r²SCAN+rVV10 run on Rb2AgAsS4 in P-1 finished: magnetic moment = 0.00 μB/formula unit
HSE06+D3 run on La3In5O12 in Ia-3d finished: magnetic moment per formula unit = 0.00 μB
r²SCAN+rVV10 run on Fe2Pt3Co in P4/mmm (remark: another spin order may be lower) finished: total magnetic moment = 9.56 μB per formula unit
r²SCAN run on Na3GaH6 in Cc, monoclinic finished: net magnetic moment = 0.00 μB per formula unit
r²SCAN run on TiTaP2 in R-3m, rhombohedral finished: magnetic moment = 0.00 μB/formula unit
r²SCAN+rVV10 run on YHTe in P-6m2, hexagonal finished: total magnetic moment = 0.00 μB per formula unit
revTPSS run on Mn2PI in P3m1, trigonal finished: total magnetic moment = 0.01 μB/formula unit
r²SCAN run on LaCo in R-3m, rhombohedral finished: total spin moment per formula unit = 2.0 μB